| formula | space group | theory | formation energy from the elements [eV per atom] |
|---|---|---|---|
| TcGe | P213, cubic | DFT (r2SCAN) | -0.2 |